Computed values

HSE06 gives orthorhombic Cu$_{2}$Cs$_{2}$GeSe$_{4}$ (Ibam) a unit cell volume of 1013 Å³, a number of formula units Z of 4 and a volume per atom of 28.14 Å³. LDA gives tetragonal VTaN$_{2}$ (P4/mmm) a cell volume (Z = 1) of 37.54 Å³ and a volume per atom of 9.386 Å³. SevenNet-l3i5+D3(BJ) (machine-learned potential) gives rhombohedral ordered InP$_{0.4}$As$_{0.6}$ (R3m) a volume of the unit cell (hexagonal axes) of 820.8 Å³ and a number of atoms in the cell of 30. r2SCAN predicts that trigonal Tl$_{3}$BrCl$_{2}$ (P$\bar{3}$m1) has a unit cell volume of 177.4 Å³ and a number of atoms in the cell of 6. r2SCAN predicts that trigonal GaAuSiF$_{6}$ (P3) has a unit cell volume of 1092 Å³ and a number of formula units Z of 8. PET-OMat-S (machine-learned potential) predicts that cubic BiIn$_{2}$ (Fd$\bar{3}$m) has a unit cell volume of 709.9 Å³ and a number of atoms in the cell of 24. PBEsol gives monoclinic Ag$_{3}$Cl$_{5}$ (C2/m) a unit-cell volume (Z = 2) of 376.5 Å³. SevenNet-l3i5 (machine-learned potential) predicts that rhombohedral BaB$_{2}$HfO$_{6}$ (R$\bar{3}$c) has a unit cell volume (hexagonal axes) of 805.8 Å³ and a number of formula units Z of 6. LDA gives K2ClBr (P4/mmm) a cell volume V of 105.1 Å³ and a number of atoms in the cell of 4. LDA predicts that tetragonal Si$_{5}$C$_{4}$Ge (I$\bar{4}$) has a cell volume of 233.8 Å³ and a number of formula units Z of 2. HSE06 gives rhombohedral GaHf$_{2}$C (R3m) a unit cell volume (hexagonal axes, 12 atoms) of 196.5 Å³. r2SCAN gives orthorhombic LuLaS$_{3}$ (Pnma) a volume of the conventional unit cell (Z = 4) of 487.0 Å³ and a volume per atom of 24.35 Å³. HSE06 predicts that HgCd2SSe2 (Imm2) has a conventional cell volume (12 atoms) of 335.3 Å³. PW91 gives orthorhombic AlTlPAs (Pmm2) a conventional cell volume (4 atoms) of 103.0 Å³. r2SCAN predicts that orthorhombic SnSiO$_{4}$ (Cmmm) has a conventional cell volume of 118.6 Å³ and a number of formula units Z of 2. r2SCAN predicts that fergusonite yttrium niobate has a unit cell volume (24 atoms) of 295.4 Å³. r²SCAN+rVV10 gives hexagonal Ca$_{3}$As$_{2}$P (P$\bar{6}$2m) a unit-cell volume (12 atoms) of 303.0 Å³. AM05 predicts that orthorhombic cesium lead bromide has a cell volume V of 784.7 Å³, a number of atoms in the cell of 20 and a volume per atom of 39.24 Å³. r2SCAN predicts that monoclinic strontium orthogermanate (P2$_{1}$/c) has a conventional cell volume (Z = 4) of 417.2 Å³. MACE-MPA-0 (machine-learned potential) predicts that hexagonal VMoCo$_{2}$P$_{4}$ (P$\bar{6}$m2) has a volume of the unit cell (8 atoms) of 100.9 Å³. rMS-RPBEl gives Ni5GaAs (P4/mmm) a cell volume (7 atoms) of 83.56 Å³ and a volume per atom of 11.94 Å³. r2SCAN gives monoclinic Mo$_{2}$V (C2/m) a volume of the unit cell (12 atoms) of 177.4 Å³. r2SCAN predicts that trigonal Lu$_{2}$YLa$_{3}$O$_{9}$ (P3m1) has a cell volume V of 220.5 Å³ and a number of atoms in the cell of 15. MS2 predicts that orthorhombic chromium monoboride has a unit cell volume (8 atoms) of 65.84 Å³. PBEsol predicts that monoclinic InAg$_{2}$ (C2/c) has a volume of the unit cell of 219.2 Å³ and a number of atoms in the cell of 12. PBEsol gives rhombohedral Ag$_{2}$Co$_{3}$Mo$_{2}$ (R3m) a unit cell volume (hexagonal axes) of 286.9 Å³ and a number of atoms in the cell of 21. rVV10 gives triclinic C$_{6}$H$_{8}$B$_{2}$O$_{4}$ (P$\bar{1}$) a cell volume (20 atoms) of 177.2 Å³ and a volume per atom of 8.861 Å³. PBEsol predicts that hexagonal lanthanum aluminate (P6$_{3}$/mmc) has a unit cell volume (Z = 2) of 133.6 Å³. PBEsol predicts that Hg3PAs (P-6m2) has a cell volume V of 128.0 Å³ and a number of formula units Z of 1. PET-MAD-S 1.6 (machine-learned potential) predicts that hexagonal CsPo (P6$_{3}$/mmc) has a cell volume of 224.0 Å³ and a number of formula units Z of 2. LDA gives rhombohedral AsInS$_{2}$ (R3m) (remark: doubtful: it relaxed to a cell whose proportions differ from the given one's by over 8%) a unit-cell volume (hexagonal axes) of 250.9 Å³ and a number of atoms in the cell of 12. MACE-MPA-0 (machine-learned potential) gives orthorhombic Ag$_{2}$Ba$_{2}$AsSb (Amm2) a volume of the unit cell of 362.2 Å³, a number of formula units Z of 2 and a volume per atom of 30.18 Å³.